First-principles data

Task: estimate the r2SCAN result for Pa2Co6C (No. 225).
Answer: energy of formation -0.1 eV/atom

Task: estimate the r2SCAN result for α-La2WO6 (at 300 K).
Answer: lattice thermal conductivity within one 100 nm grain (a) 1.4 W/(m K), lattice thermal conductivity within one 100 nm grain (b) 0.98 W/(m K) and lattice thermal conductivity within one 100 nm grain (c) 1.4 W/(m K)

Q: What does HSE06 give for Ar migration by the interstitial mechanism in ZrO2 (P21/c) (monoclinic, charge 0)?
A: The migration barrier (within the (1 0 0) plane) is 2.25 eV.

Q: What does HSE06 give for Ga2Sc2AlN5 (No. 160) (at 6 GPa)?
A: The calculated smallest direct gap is 2.550 eV.

Q: What does r2SCAN with HSE06 band edges give for an erbium atom occupying a magnesium lattice site (Er_Mg) in MgGaF5 (No. 20) (remark: 4f levels left out)?
A: The transition level above valence band (+1/0) is 6.84 eV and the transition level below conduction band (+1/0) is 1.50 eV.

Q: What does PBEsol+SOC give for Cs2MnF4 (No. 139)?
A: The net moment is 0.0 μB/atom.

Q: What does LDA give for the (1 1 1) Rh3Ni surface (No. 221) (6.4 Å film)?
A: The net moment is 0.4 μB/atom.

Task: estimate the rev-vdW-DF2 result for 1T-PdSe2 (P-3m1).
Answer: lowest optical phonon at the zone centre (negative if imaginary) 111.7 cm⁻¹

Q: What does r2SCAN+rVV10 give for GaBi (P21/m)?
A: The energy of formation is 0.1 eV/atom.

Q: What does r2SCAN+rVV10 give for a film of CaO2H2(0001) on hexagonal MoTe2(0001), lattice match 2?
A: The work of separation is 0.246 J/m², the shortest distance across is 2.61 Å and the interface dipole is -0.193 eV.

Task: estimate the r2SCAN+U result for SrVMoO6 (No. 1).
Answer: energy above hull 94 meV/atom and density 4.49 g/cm³

Q: What does r2SCAN+rVV10 give for C3H3F3N4 (P21/c)?
A: The mean electron mass is 5.00 m_e.

Task: estimate the GW (G₀W₀@r2SCAN) result for Cs2GeCl6 (No. 225).
Answer: calculated band gap 5.0 eV

Task: estimate the r2SCAN result for RbDy(SeO4)2 (P-3).
Answer: electron mass (in the ab plane) 0.59 m_e and electron mass (along c) 0.68 m_e

Q: What does r2SCAN give for the (111) surface of Co7Ga (Fm-3m) (ending in 4 Co over Co3Ga and, on the other side, ending in Co3Ga over 4 Co)?
A: The mean surface energy is 2.11 J/m² and the mean tensile surface stress averaged over directions is 3.4 N/m.

Task: estimate the r2SCAN result for Ni3Fe5 (No. 65) (remark: doubtful: it relaxed to a cell whose proportions differ from the given one's by over 8%).
Answer: volume 11 Å³/atom

Q: What does r2SCAN-L give for a lithium atom occupying a magnesium lattice site (Li_Mg) (site 1 of 3) in Mg3Zr2Ga3 (No. 47) (1 in 12)?
A: The density of states within about 0.4 eV of the Fermi level is 0.349 states/eV per atom.

Task: estimate the r2SCAN with HSE06 band edges result for Er on Y's site in Y3ScO6 (Cmc21) (site 8b at 0.2 0.39 0.05, in the growth that favours it most).
Answer: formation energy with Fermi level in mid gap 0.11 eV

Q: What does r2SCAN+U give for rhombohedral FeF3?
A: The rms displacement along one axis at 298 K (Fe) is 0.080 Å and the rms displacement along one axis at 298 K (F) is 0.114 Å.

Task: estimate the r2SCAN+rVV10 result for a film of TiN(100) on SrTiN2(001).
Answer: shortest distance across 2.41 Å and interface dipole 1.33 eV

Q: What does PBE0 give for a pair made of an yttrium atom occupying a calcium lattice site and the calcium vacancy (Y_Ca–V_Ca) in cubic CaF2?
A: The transition level above valence band (0/-1) is 1.92 eV.

Q: What does PBEsol+SOC give for ScPt2Zn (P4/mmm)?
A: The density of states within about 0.2 eV of the Fermi level is 0.253 states/eV per atom and the mean Fermi velocity is 7.398 10⁵ m/s.

Q: What does HSE06+SOC give for Ba8Bi4OF2 (I4/mmm)?
A: The undoped Seebeck coefficient (a, 300 K) is 334 μV/K, the undoped Seebeck coefficient (a, 600 K) is 156 μV/K and the undoped Seebeck coefficient (a, 900 K) is 87 μV/K.

Q: What does r2SCAN give for the (100) surface of In2Cr3O8 (C2/m) (ending in In over 2 O)?
A: The tensile surface stress averaged over directions is -3.5 N/m.